Q: What does DFT-r2SCAN give for Fe3Ni2Pt2 (space group C2/m, monoclinic)?
A: The bulk modulus B0 is 206 GPa.

Q: What does G0W0 from r²SCAN give for TiPN3 (space group C2/c, monoclinic)?
A: The calculated lowest direct energy gap at the G0W0 level including spin–orbit interaction is 1.98 eV and the calculated Eg,dir − Eg (G0W0+SOC) is 0.34 eV.

Task: estimate the PBE0 result for a pair made of nitrogen-site carbon and nitrogen-site carbon (CN–CN) in AlN.
Answer: (2+/0) transition level above the valence band 1.84 eV, (0/-) acceptor level above the valence band 2.16 eV and (-/2-) double acceptor level above the valence band 3.12 eV

Task: estimate the DFT-r2SCAN result for Li6MoN4 (space group P42/nmc).
Answer: mean energy of the longitudinal polar phonons 85 meV

Task: estimate the r²SCAN with the gap of HSE06, with independent particles result for Y2Ag7O2Br7Cl2 (space group I4/mmm, tetragonal) (gap: HSE06, wavelength: 198, period: 103, width: 31, height: 154).
Answer: optical constant n of the film at a wavelength of 198 nm 2.18 and extinction coefficient κ of the film at a wavelength of 198 nm 1.21

Task: estimate the DFT-HSE06 result for Sb2PoSe2 (space group R3m, rhombohedral).
Answer: calculated direct gap Eg^dir 0.66 eV and calculated fundamental gap including spin–orbit effects 0.00 eV

Task: estimate the DFT-PBEsol result for Ba2TiPbO6 (space group P4/mmm, tetragonal).
Answer: single-crystal elastic constant C33 263.4 GPa, single-crystal elastic constant C44 80.64 GPa, VRH Poisson's ratio 0.250, longitudinal sound velocity vl (polycrystalline) 5.909 km s⁻¹, polycrystalline transverse sound velocity 3.413 km s⁻¹ and Debye temperature from elastic constants 467.2 K

Task: estimate the HSE06 + SOC result for conduction-band electrons in BaGeTeO6 (space group P-6c2, hexagonal).
Answer: S (300 K, doping 1e+18 cm⁻³) -400 uV/K, S (300 K, doping 1e+19 cm⁻³) -209 uV/K and S (300 K, doping 1e+20 cm⁻³) -72 uV/K

Task: estimate the DFT-r2SCAN result for CrPd15Cu4 (space group P4/mmm, tetragonal).
Answer: 3d-projected local density of states at the Fermi level per eV per chromium atom 1.53, 4d-projected local density of states at the Fermi level per eV per palladium atom 1.28 and 3d-projected local density of states at the Fermi level per eV per copper atom 0.18

Task: estimate the r²SCAN+rVV10 with HSE06 band edges result for Fm-3m CaO(100) on P2/c NiWO4(010).
Answer: VBO (film − the substrate) 0.673 eV and CBO (film − the substrate) 2.10 eV

Q: What does DFT-r2SCAN give for CoPt12Ga3 (space group P4/mmm, tetragonal)?
A: The ρλ along the worst axis is 15.3 ×10⁻¹⁶ Ω m² and the current spin polarisation P is 5 %.

Task: estimate the r²SCAN+rVV10 with HSE06 band edges result for In on Cd's site in HgCd3Cl8 (space group R-3m) (in equilibrium with the phases into which the crystal would decompose) (remark: further charges may be stable).
Answer: E_f(q = +1, EF = E_VBM) -1.79 eV and E_f(q = -1, EF = E_VBM) 4.86 eV

Q: What does PET-OMat-S (machine-learned potential) give for Li4SrSb2 (space group R-3m, rhombohedral) (under +1.5% shear between [1-100] and [0001]) (remark: without LO-TO splitting)?
A: The highest optical phonon frequency at Γ is 379 cm-1.

Task: estimate the DFT-r2SCAN result for LaMg2Zn2Ga2 (space group R-3m).
Answer: real part of the relative permittivity at 633 nm 8.4 and imaginary permittivity ε″ at 633 nm 25

Q: What does DFT-r2SCAN give for LiAg3Ru2O6 (space group C2/m, monoclinic)?
A: The elastic stiffness C44 is 13.4 GPa, the elastic stiffness C55 is 13.9 GPa, the elastic stiffness C66 is 53.2 GPa, the elastic stiffness C15 is 5.4 GPa, the elastic stiffness C25 is -4.2 GPa and the elastic stiffness C35 is 1.0 GPa.

Q: What does r²SCAN+rVV10 give for a Mg(0001) contact to 1L MoSSe (S side down)?
A: The rigid work of separation is 0.708 J/m^2, the equilibrium interlayer distance deq is 2.61 angstrom and the work function Φ of the contact is 3.82 eV.

Task: estimate the r²SCAN+rVV10 result for K2CaThSe4 (space group P2/m, monoclinic) (temp. 600 K).
Answer: lattice contribution to the thermal conductivity 1.3 W/m·K, lattice thermal conductivity κ_pure of isotopically pure material 1.3 W/m·K, lattice thermal conductivity of a polycrystal with 100 nm grains 1.1 W/m·K, phononic thermal diffusivity 0.98 mm²/s, heat capacity at constant volume (Cv) 1.36 MJ/(m³ K) and heat-capacity-weighted anharmonic linewidth (% of frequency) 3.5

Q: What does DFT-r2SCAN give for Al2ZrO5 (space group Cmcm)?
A: The cell volume per atom is 11.2 Å³/atom.

Task: estimate the DFT-r2SCAN result for the TiNb5C4 (20-1) surface (space group C2/m, monoclinic) (terminated by 1.5 Nb (out of 2 Nb), with 2 C beneath).
Answer: WF 3.54 eV

Q: What does DFT-HSE06 give for a pair made of oxygen-site carbon and gallium-site iron (CO–FeGa) in beta-Ga2O3 (space group C2/m, monoclinic)?
A: The defect magnetic moment μ in the q = +3 state is 4 μB, the defect magnetic moment μ in the q = +1 state is 4 μB, the defect magnetic moment μ in the q = 0 state is 5 μB and the defect magnetic moment μ in the q = -1 state is 4 μB.

Q: What does DFT-r2SCAN give for Ta2Ir5RuGe4 (space group I4/mmm) (+1.6% biaxial strain in the (001) plane)?
A: The calculated VBM–CBM gap is 0.00 eV.

Task: estimate the r²SCAN+rVV10 result for Bi2SnSe4 (space group R-3m, rhombohedral).
Answer: B/G 1.65, longitudinal sound velocity vL 3.08 km s⁻¹, speed of sound (transverse waves) 1.78 km s⁻¹, vm 1.98 km s⁻¹, Debye temperature TD 193 K and minimum lattice contribution to the thermal conductivity 0.40 W/m·K

Task: estimate the DFT-r2SCAN result for Ca2Y2Pd3 (space group R-3m).
Answer: CIE L* 81, CIE 1976 a* coordinate -2, b* (CIELAB color) 18 and metric chroma C*ab 18

Q: What does PET-MAD-S 1.6 (machine-learned potential) give for Sc4AuZn3 (space group P4/mmm, tetragonal)?
A: The Hill-averaged shear modulus GH is 40.54 GPa, the polycrystalline Young's modulus (Hill) is 104.4 GPa, the single-crystal elastic constant C11 is 146.8 GPa, the single-crystal elastic constant C12 is 34.76 GPa, the single-crystal elastic constant C13 is 64.85 GPa and the single-crystal elastic constant C33 is 116.6 GPa.